Simulation summary

At the DFT-r2SCAN level, SrCa$_{3}$Rh [Pm$\bar{3}$m, no. 221] shows a volume of the unit cell of 180.2 Å³, a number of formula units Z of 1 and a volume per atom of 36.05 Å³.

At the r2SCAN+D4 level, rock salt rubidium iodide shows a volume of the unit cell (8 atoms) of 399.2 Å³.

At the r2SCAN+U level, Bi2NiFeO6 [P4mm] shows a volume of the unit cell of 122.4 Å³, a number of atoms in the cell of 10 and a volume per atom of 12.24 Å³.

According to DFT-PBEsol, Zr2Fe3Ge [P63/mmc] has a volume of the unit cell of 170.6 Å³ and a number of atoms in the cell of 12.

At the rSCAN level, Pb$_{2}$SnSe$_{3}$ [I4/mmm, no. 139] shows a volume of the unit cell (12 atoms) of 343.1 Å³ and a volume per atom of 28.60 Å³.

According to r2SCAN+rVV10, Cs$_{2}$KAu$_{3}$Bi$_{2}$ [R$\bar{3}$m, no. 166] has a volume of the unit cell (hexagonal axes, Z = 3) of 855.6 Å³ and a volume per atom of 35.65 Å³.

At the DFT-r2SCAN level, CaZnSSe [Pmm2] shows a volume of the unit cell (Z = 1) of 106.3 Å³.

According to r2SCAN+D3(BJ)-ATM, K$_{3}$AuC$_{4}$N$_{4}$ [R3c, no. 161] has a volume of the unit cell (hexagonal axes, 72 atoms) of 1416 Å³.

At the DFT-r2SCAN level, TiPdCuIn [F$\bar{4}$3m, no. 216] shows a volume of the unit cell of 251.2 Å³ and a number of formula units Z of 4.

According to DFT-r2SCAN, Mn$_{3}$Co$_{4}$Ga [P4/mmm, no. 123] has a volume of the unit cell (Z = 1) of 92.35 Å³.

According to DFT-HSE06, In$_{3}$AlO$_{6}$ [R3, no. 146] has a volume of the unit cell (hexagonal axes) of 344.1 Å³ and a number of atoms in the cell of 30.

According to PET-OMat-S (machine-learned potential), AgCu$_{2}$GaS$_{4}$ [I$\bar{4}$2m, no. 121] has a volume of the unit cell (16 atoms) of 315.2 Å³.